Simulation summary

Sc4Pd5Cu (P4/mmm)
functional: r2SCAN
remark: metallic, and in good metals electrons carry most of the heat
B/G ratio: 3.57
longitudinal sound velocity v$_{L}$: 4.78 km s⁻¹
transverse sound velocity: 2.16 km s⁻¹
mean sound speed: 2.43 km s⁻¹
Θ$_{D}$: 283 K
κ$_{ph}$,min: 0.77 W m-1 K-1

tetragonal GeRh$_{4}$Zn$_{2}$Zr (P4/mmm)
functional: r2SCAN
remark: metallic, and in good metals electrons carry most of the heat
B/G ratio: 2.65
longitudinal sound velocity v$_{L}$: 5.44 km s⁻¹
transverse sound velocity: 2.72 km s⁻¹
mean sound speed: 3.06 km s⁻¹
Θ$_{D}$: 374 K
κ$_{ph}$,min: 1.0 W m-1 K-1

monoclinic cobalt metaphosphate (CoP$_{2}$O$_{6}$) (C2/c)
functional: r²SCAN+U
B/G ratio: 1.83
longitudinal sound velocity v$_{L}$: 6.01 km s⁻¹
transverse sound velocity: 3.38 km s⁻¹
mean sound speed: 3.76 km s⁻¹
Θ$_{D}$: 490 K
κ$_{ph}$,min: 1.4 W m-1 K-1

rhombohedral CoFeLa$_{2}$ (R3m)
functional: r²SCAN+rVV10
remark: metallic, and in good metals electrons carry most of the heat
B/G ratio: 5.85
longitudinal sound velocity v$_{L}$: 2.56 km s⁻¹
transverse sound velocity: 0.96 km s⁻¹
mean sound speed: 1.08 km s⁻¹
Θ$_{D}$: 109 K
κ$_{ph}$,min: 0.28 W m-1 K-1

SrRuZn2Ga (P4/mmm)
functional: r2SCAN
remark: metallic, and in good metals electrons carry most of the heat
B/G ratio: 2.86
longitudinal sound velocity v$_{L}$: 4.39 km s⁻¹
transverse sound velocity: 2.14 km s⁻¹
mean sound speed: 2.41 km s⁻¹
Θ$_{D}$: 256 K
κ$_{ph}$,min: 0.62 W m-1 K-1

tetragonal AgNi$_{3}$Si$_{4}$Y$_{2}$ (P$\bar{4}$m2)
functional: r2SCAN
remark: metallic, and in good metals electrons carry most of the heat
B/G ratio: 1.92
longitudinal sound velocity v$_{L}$: 6.20 km s⁻¹
transverse sound velocity: 3.43 km s⁻¹
mean sound speed: 3.82 km s⁻¹
Θ$_{D}$: 457 K
κ$_{ph}$,min: 1.2 W m-1 K-1

tetragonal NpO$_{6}$Sc$_{2}$ (P4$_{2}$/mnm)
functional: r2SCAN
B/G ratio: 2.31
longitudinal sound velocity v$_{L}$: 6.59 km s⁻¹
transverse sound velocity: 3.45 km s⁻¹
mean sound speed: 3.86 km s⁻¹
Θ$_{D}$: 492 K
κ$_{ph}$,min: 1.4 W m-1 K-1

orthorhombic GaMn$_{2}$Pt$_{5}$ (Pbam)
functional: r2SCAN
remark: metallic, and in good metals electrons carry most of the heat
B/G ratio: 2.78
longitudinal sound velocity v$_{L}$: 4.34 km s⁻¹
transverse sound velocity: 2.14 km s⁻¹
mean sound speed: 2.40 km s⁻¹
Θ$_{D}$: 291 K
κ$_{ph}$,min: 0.79 W m-1 K-1

orthorhombic Cu$_{2}$Sn$_{7}$Sr$_{3}$ (Cmmm)
functional: r2SCAN
remark: metallic, and in good metals electrons carry most of the heat
B/G ratio: 1.89
longitudinal sound velocity v$_{L}$: 3.69 km s⁻¹
transverse sound velocity: 2.05 km s⁻¹
mean sound speed: 2.29 km s⁻¹
Θ$_{D}$: 228 K
κ$_{ph}$,min: 0.49 W m-1 K-1

Y3ScMg (C2/m)
functional: r2SCAN
remark: metallic, and in good metals electrons carry most of the heat
B/G ratio: 1.68
longitudinal sound velocity v$_{L}$: 4.53 km s⁻¹
transverse sound velocity: 2.61 km s⁻¹
mean sound speed: 2.90 km s⁻¹
Θ$_{D}$: 278 K
κ$_{ph}$,min: 0.56 W m-1 K-1

cubic Mn$_{7}$O$_{12}$Pb
functional: r²SCAN+U
remark: metallic, and in good metals electrons carry most of the heat
B/G ratio: 2.69
longitudinal sound velocity v$_{L}$: 6.82 km s⁻¹
transverse sound velocity: 3.40 km s⁻¹
mean sound speed: 3.81 km s⁻¹
Θ$_{D}$: 521 K
κ$_{ph}$,min: 1.6 W m-1 K-1

trigonal BaGa$_{2}$MgPt$_{2}$ (P$\bar{3}$m1)
functional: r2SCAN
remark: metallic, and in good metals electrons carry most of the heat
B/G ratio: 2.55
longitudinal sound velocity v$_{L}$: 3.67 km s⁻¹
transverse sound velocity: 1.86 km s⁻¹
mean sound speed: 2.09 km s⁻¹
Θ$_{D}$: 224 K
κ$_{ph}$,min: 0.53 W m-1 K-1

hexagonal Au$_{2}$Ga$_{3}$Mg$_{3}$Rh (P$\bar{6}$2m)
functional: r2SCAN
remark: metallic, and in good metals electrons carry most of the heat
B/G ratio: 2.68
longitudinal sound velocity v$_{L}$: 4.03 km s⁻¹
transverse sound velocity: 2.01 km s⁻¹
mean sound speed: 2.26 km s⁻¹
Θ$_{D}$: 262 K
κ$_{ph}$,min: 0.68 W m-1 K-1

rhombohedral Fe$_{9}$Ta$_{2}$Y (R$\bar{3}$m)
functional: r2SCAN
remark: metallic, and in good metals electrons carry most of the heat
B/G ratio: 1.73
longitudinal sound velocity v$_{L}$: 5.53 km s⁻¹
transverse sound velocity: 3.16 km s⁻¹
mean sound speed: 3.51 km s⁻¹
Θ$_{D}$: 436 K
κ$_{ph}$,min: 1.1 W m-1 K-1

monoclinic Bi$_{6}$O$_{15}$P$_{2}$Zn (C2)
functional: r2SCAN
B/G ratio: 2.23
longitudinal sound velocity v$_{L}$: 3.43 km s⁻¹
transverse sound velocity: 1.82 km s⁻¹
mean sound speed: 2.03 km s⁻¹
Θ$_{D}$: 249 K
κ$_{ph}$,min: 0.67 W m-1 K-1

orthorhombic AlLa$_{4}$Sn$_{8}$ (Pmm2)
functional: r2SCAN
remark: metallic, and in good metals electrons carry most of the heat
B/G ratio: 1.68
longitudinal sound velocity v$_{L}$: 3.83 km s⁻¹
transverse sound velocity: 2.20 km s⁻¹
mean sound speed: 2.45 km s⁻¹
Θ$_{D}$: 237 K
κ$_{ph}$,min: 0.49 W m-1 K-1

trigonal V$_{8}$W$_{3}$Zr (P3m1)
functional: r2SCAN
remark: metallic, and in good metals electrons carry most of the heat
B/G ratio: 2.79
longitudinal sound velocity v$_{L}$: 5.70 km s⁻¹
transverse sound velocity: 2.81 km s⁻¹
mean sound speed: 3.15 km s⁻¹
Θ$_{D}$: 384 K
κ$_{ph}$,min: 1.1 W m-1 K-1

Au2SbTe2 (P-3m1)
functional: r²SCAN+rVV10
remark: metallic, and in good metals electrons carry most of the heat
B/G ratio: 5.05
longitudinal sound velocity v$_{L}$: 2.15 km s⁻¹
transverse sound velocity: 0.85 km s⁻¹
mean sound speed: 0.97 km s⁻¹
Θ$_{D}$: 98 K
κ$_{ph}$,min: 0.25 W m-1 K-1

CaIn2O4 (Fd-3m)
functional: r2SCAN
B/G ratio: 3.32
longitudinal sound velocity v$_{L}$: 5.87 km s⁻¹
transverse sound velocity: 2.72 km s⁻¹
mean sound speed: 3.07 km s⁻¹
Θ$_{D}$: 376 K
κ$_{ph}$,min: 1.1 W m-1 K-1

BaIn4Sn3 (P4/mmm)
functional: r2SCAN
remark: metallic, and in good metals electrons carry most of the heat
B/G ratio: 3.17
longitudinal sound velocity v$_{L}$: 2.99 km s⁻¹
transverse sound velocity: 1.41 km s⁻¹
mean sound speed: 1.59 km s⁻¹
Θ$_{D}$: 150 K
κ$_{ph}$,min: 0.33 W m-1 K-1

V3GaN (Cmcm)
functional: r2SCAN
remark: metallic, and in good metals electrons carry most of the heat
B/G ratio: 1.65
longitudinal sound velocity v$_{L}$: 6.54 km s⁻¹
transverse sound velocity: 3.79 km s⁻¹
mean sound speed: 4.21 km s⁻¹
Θ$_{D}$: 549 K
κ$_{ph}$,min: 1.5 W m-1 K-1

monoclinic Cu$_{3}$Ni$_{2}$Ti$_{2}$ (C2/m)
functional: r2SCAN
remark: metallic, and in good metals electrons carry most of the heat
B/G ratio: 2.79
longitudinal sound velocity v$_{L}$: 5.72 km s⁻¹
transverse sound velocity: 2.82 km s⁻¹
mean sound speed: 3.16 km s⁻¹
Θ$_{D}$: 407 K
κ$_{ph}$,min: 1.2 W m-1 K-1

MgZrPt2 (Fm-3m)
functional: r2SCAN
remark: metallic, and in good metals electrons carry most of the heat
B/G ratio: 4.05
longitudinal sound velocity v$_{L}$: 4.22 km s⁻¹
transverse sound velocity: 1.82 km s⁻¹
mean sound speed: 2.05 km s⁻¹
Θ$_{D}$: 236 K
κ$_{ph}$,min: 0.65 W m-1 K-1

Ti4CoAu (P4/mmm)
functional: r2SCAN
remark: metallic, and in good metals electrons carry most of the heat
B/G ratio: 2.10
longitudinal sound velocity v$_{L}$: 5.46 km s⁻¹
transverse sound velocity: 2.95 km s⁻¹
mean sound speed: 3.29 km s⁻¹
Θ$_{D}$: 392 K
κ$_{ph}$,min: 1.0 W m-1 K-1

monoclinic Ba$_{2}$GaPt$_{2}$Sn$_{3}$ (Cm)
functional: r2SCAN
remark: metallic, and in good metals electrons carry most of the heat
B/G ratio: 2.44
longitudinal sound velocity v$_{L}$: 3.28 km s⁻¹
transverse sound velocity: 1.69 km s⁻¹
mean sound speed: 1.89 km s⁻¹
Θ$_{D}$: 188 K
κ$_{ph}$,min: 0.42 W m-1 K-1

orthorhombic BiCuO$_{3}$ (Pnma)
functional: r2SCAN
B/G ratio: 1.29
longitudinal sound velocity v$_{L}$: 3.50 km s⁻¹
transverse sound velocity: 2.16 km s⁻¹
mean sound speed: 2.38 km s⁻¹
Θ$_{D}$: 291 K
κ$_{ph}$,min: 0.73 W m-1 K-1

rhombohedral La$_{5}$Mg (R32)
functional: r2SCAN
B/G ratio: 1.86
longitudinal sound velocity v$_{L}$: 2.70 km s⁻¹
transverse sound velocity: 1.51 km s⁻¹
mean sound speed: 1.68 km s⁻¹
Θ$_{D}$: 153 K
κ$_{ph}$,min: 0.30 W m-1 K-1

monoclinic Mo$_{5}$Nb (C2/m)
functional: r2SCAN
remark: metallic, and in good metals electrons carry most of the heat
B/G ratio: 2.23
longitudinal sound velocity v$_{L}$: 6.42 km s⁻¹
transverse sound velocity: 3.40 km s⁻¹
mean sound speed: 3.80 km s⁻¹
Θ$_{D}$: 449 K
κ$_{ph}$,min: 1.2 W m-1 K-1

hexagonal Au$_{9}$In$_{13}$Sr$_{4}$ (P$\bar{6}$m2)
functional: r2SCAN
remark: metallic, and in good metals electrons carry most of the heat
B/G ratio: 3.27
longitudinal sound velocity v$_{L}$: 3.16 km s⁻¹
transverse sound velocity: 1.47 km s⁻¹
mean sound speed: 1.66 km s⁻¹
Θ$_{D}$: 171 K
κ$_{ph}$,min: 0.41 W m-1 K-1

triclinic Mg$_{2}$Y$_{13}$ (P$\bar{1}$)
functional: r2SCAN
remark: metallic, and in good metals electrons carry most of the heat
B/G ratio: 1.73
longitudinal sound velocity v$_{L}$: 4.11 km s⁻¹
transverse sound velocity: 2.35 km s⁻¹
mean sound speed: 2.61 km s⁻¹
Θ$_{D}$: 245 K
κ$_{ph}$,min: 0.49 W m-1 K-1

trigonal O$_{8}$SnSrV$_{2}$ (P$\bar{3}$m1)
functional: r2SCAN
B/G ratio: 2.84
longitudinal sound velocity v$_{L}$: 5.44 km s⁻¹
transverse sound velocity: 2.67 km s⁻¹
mean sound speed: 2.99 km s⁻¹
Θ$_{D}$: 359 K
κ$_{ph}$,min: 0.97 W m-1 K-1

monoclinic Ba$_{3}$CaPt$_{2}$ (C2/m)
functional: r²SCAN+rVV10
remark: metallic, and in good metals electrons carry most of the heat
B/G ratio: 2.32
longitudinal sound velocity v$_{L}$: 2.10 km s⁻¹
transverse sound velocity: 1.10 km s⁻¹
mean sound speed: 1.23 km s⁻¹
Θ$_{D}$: 106 K
κ$_{ph}$,min: 0.20 W m-1 K-1